Calculated properties

1. titanium(III) bromide (space group P-1): r2SCAN+rVV10 cell volume V (Z = 2) 224.4 Å³
2. RuV3 (space group Cmcm): r2SCAN cell volume (16 atoms) 210.6 Å³
3. YScAu4 (space group C2/m): r2SCAN unit-cell volume 235.3 Å³, number of atoms in the cell 12, volume per atom 19.61 Å³
4. ReWS6 (space group P4/mmm): PET-MAD-S 1.6 (machine-learned potential) cell volume V 200.0 Å³, number of atoms in the cell 8, volume per atom 25.00 Å³
5. GeBiGaSe4 (space group I-4m2): PET-MAD-S 1.6 (machine-learned potential) unit cell volume 359.7 Å³, number of formula units Z 2
6. trigonal elemental selenium: LDA volume of the conventional unit cell 69.20 Å³, number of atoms in the cell 3
7. K2SeS4 (space group C2/m): r2SCAN+rVV10 unit-cell volume (14 atoms) 349.9 Å³, volume per atom 24.99 Å³
8. Bi2Se2Te (space group Immm): r2SCAN conventional cell volume (Z = 2) 346.6 Å³